Calculated properties

Task: estimate the r2SCAN+rVV10 result for the (001) facet of tetragonal Zr2Ba3S7 [I4/mmm] (top layer S, then Ba).
Answer: surface energy 0.5 J/m²

Q: What does MACE-MPA-0 (machine-learned potential) give for triclinic MoV2O8 [P1] (P1 ordering)?
A: The elastic Debye temperature is 420.9 K.

Task: estimate the r2SCAN result for monoclinic Bi3Pt3NbMg2 [Cc].
Answer: mean Bader charge (Mg) 1.62 e, mean Bader charge (Nb) 1.43 e, mean Bader charge (Pt) -1.62 e and mean Bader charge (Bi) 0.06 e

Q: What does r2SCAN give for monoclinic V2CrS4 [C2/m]?
A: The electrons per atom (filled shells, Cr 3d) is 4.8, the band centre from the Fermi level (filled shells, Cr 3d) is -3.26 eV, the electrons per atom (filled shells, V 3d) is 3.8, the band centre from the Fermi level (filled shells, V 3d) is -2.23 eV, the electrons per atom (filled shells, S 3p) is 4.7 and the band centre from the Fermi level (filled shells, S 3p) is -4.24 eV.

Q: What does r2SCAN give for GdCu2O4 [C2/c]?
A: The highest mode slope is 4.2 cm-1/GPa, the highest mode Gruneisen parameter is 1.10, the least Gruneisen parameter of modes from 50 cm-1 is 0.1 and the bulk modulus is 167 GPa.

Q: What does PET-OMat-S (machine-learned potential) give for cubic ZrNiF6 [Fm-3m] (+1.5% (001) biaxial strain, out-of-plane dimension fixed)?
A: The lowest optical phonon at the zone centre (negative if imaginary) is 46.44 cm⁻¹.

Task: estimate the r2SCAN+U result for rhombohedral Mo3LiCs2F12 [R-3m].
Answer: other spins edge below the valence band top 2.68 eV and other spins edge above the conduction band bottom 0.02 eV

Q: What does r2SCAN+rVV10 give for triclinic C10H10OS [P-1]?
A: The field gradient Vzz (O) is 17.0 ×10²¹ V/m², the field gradient's asymmetry (O) is 0.70, the quadrupole coupling size (O) is 10.5 MHz, the highest NQR line (O) is 2.92 MHz, the field gradient Vzz (S) is -28.4 ×10²¹ V/m² and the field gradient's asymmetry (S) is 0.56.

Q: What does r2SCAN give for orthorhombic AlPd2Sc2 [Immm]?
A: The colour CIELAB (L*) is 73, the colour CIELAB (a*) is 5, the colour CIELAB (b*) is 7 and the colour CIELAB (C*) is 8.

Q: What does r2SCAN+rVV10 give for monoclinic SrTlAsS4 [P2_1/m]?
A: The electron density of states mass is 0.94 m_e, the effective density of conduction states at 300 K is 2.3e+19 per cm³, the distance to the next conduction band is 0.28 eV, the hole mass is 0.95 m_e, the hole density of states mass is 1.5 m_e and the effective density of valence states at 300 K is 4.6e+19 per cm³.

Q: What does r2SCAN give for Yb2Ge2O7 pyrochlore?
A: The mean electron mass is 12.00 electron masses.

Task: estimate the r2SCAN and r2SCAN+rVV10 result for monoclinic AuTeI [P2_1/c].
Answer: electronic permittivity 11.6, ionic permittivity 3.71, refractive index 3.41, birefringence 1.212, reflectance below the gap 0.298 and electronic polarisability 18.3 Å³ per formula unit

Q: What does r2SCAN+U give for monoclinic Fe11O17 [C2/c]?
A: The energy of formation is -1.6 eV per atom.

Task: estimate the r2SCAN result for orthorhombic AlFe2VB4 [Pmmm].
Answer: net moment 0.0 μB per atom

Q: What does PBEsol give for Mo incorporated on the Sc sublattice in tetragonal ZrScN2 [P4/mmm] (sublattice concentration 1/8)?
A: The density of states within about 0.4 eV of the Fermi level is 0.273 states/eV per atom.

Q: What does r2SCAN+rVV10 give for triclinic C24H22FeN4O2 [P-1]?
A: The mean Bader charge (N) is -1.31 e, the mean Bader charge (H) is 0.12 e, the mean Bader charge (Fe) is 0.84 e, the mean Bader charge (C) is 0.18 e and the mean Bader charge (O) is -1.24 e.

Q: What does r2SCAN give for CaGe [Cmcm]?
A: The volume is 25 Å³ per atom.

Task: estimate the the study of a defect in HSE06 (in r2SCAN+rVV10's lattice) result for Si incorporated on the B sublattice in monoclinic BiBO3 [P2_1/c].
Answer: defect's acceptor level by HSE06, above the valence-band top 3.34 eV

Task: estimate the r2SCAN result for monoclinic RbHSO4 [P2_1/c].
Answer: quadrupole coupling size (H) 0.174 MHz, highest NQR line (H) 0.137 MHz, field gradient Vzz (S) 5.51 ×10²¹ V/m², field gradient's asymmetry (S) 0.27, quadrupole coupling size (S) 9.25 MHz and highest NQR line (S) 4.68 MHz

Q: What does r2SCAN with spin–orbit coupling give for n-type carriers in monoclinic TiBa2Se4 [P2_1/m]?
A: The Seebeck coefficient at 900 K (doping 1e+18 per cm³) is -748 μV/K, the Seebeck coefficient at 900 K (doping 1e+19 per cm³) is -550 μV/K, the Seebeck coefficient at 900 K (doping 1e+20 per cm³) is -353 μV/K and the Seebeck coefficient at 900 K (doping 1e+21 per cm³) is -167 μV/K.

Q: What does r2SCAN+rVV10 give for α-TiNBr?
A: The shear modulus is 35.3 GPa, the Young's modulus is 85.5 GPa, the Poisson ratio is 0.21, the density is 4.30 g/cm³, the hydrostatic bulk modulus is 31.8 GPa and the universal anisotropy index is 6.0.

Task: estimate the r2SCAN+rVV10 result for triclinic CsGeTaS5 [P-1].
Answer: mean Bader charge (Cs) 0.84 e, mean Bader charge (Ge) 1.41 e, mean Bader charge (Ta) 2.22 e and mean Bader charge (S) -0.89 e

Q: What does r2SCAN give for Ru5RhAl6 [Cmmm]?
A: The shear modulus is 120 GPa, the Young's modulus is 305 GPa, the Poisson ratio is 0.27, the density is 8.05 g/cm³, the hydrostatic bulk modulus is 221 GPa and the universal anisotropy index is 0.08.

Task: estimate the r2SCAN result for trigonal Re2MnAc3N8 [P-3m1].
Answer: states at the Fermi level per eV per atom of its element (Mn 3d) 0.44, states at the Fermi level per eV per atom of its element (Ac 6d) 0.11, states at the Fermi level per eV per atom of its element (Ac 5f) 0.041, states at the Fermi level per eV per atom of its element (Re 5d) 0.41 and states at the Fermi level per eV per atom of its element (N 2p) 0.063

Task: estimate the rigid-ion Morse (force field) result for rutile SnO2 [P42/mnm] (-1% uniaxial strain along [001]).
Answer: lowest optical phonon at the zone centre (negative if imaginary) 170.6 cm⁻¹

Q: What does r2SCAN give for tetragonal CuPd2Ni [I4/mmm]?
A: The density is 10.62 g/cm³, the energy above competing phases is 32 meV/atom, the cohesive energy is 4.22 eV/atom and the states at Fermi level is 0.59 per eV per atom.

Task: estimate the HSE06 result for cubic AlNiRuSc [F-43m].
Answer: bulk modulus 165 GPa

Q: What does r2SCAN give for hexagonal MoN2 [P-6m2] (calculated at 300 K)?
A: The median free path (heat carriers) is 300 nm, the median speed (heat carriers) is 5.4 km/s and the median lifetime (heat carriers) is 49 ps.

Task: estimate the r2SCAN result for cubic Rh7Mo [Fm-3m].
Answer: electrons per atom (filled shells, Mo 4d) 5.0, band centre from the Fermi level (filled shells, Mo 4d) -3.37 eV, electrons per atom (filled shells, Rh 4d) 8.1 and band centre from the Fermi level (filled shells, Rh 4d) -3.22 eV

Task: estimate the HSE12s result for cubic BiNp [Fm-3m] (remark: doubtful: the cell is unstable against strain in DFT).
Answer: elastic constant C11 185.1 GPa, elastic constant C12 3.58 GPa and elastic constant C44 -21.70 GPa

Q: What does r2SCAN give for tetragonal Mn5Ti3B2 [P4/mbm]?
A: The resistivity times mean free path along worst axis is 47.0 ×10⁻¹⁶ Ω m² and the spin polarisation of current is 49 %.

Task: estimate the HSE06 result for tetragonal SnRuCa [P4/nmm].
Answer: calculated band gap 0.0 eV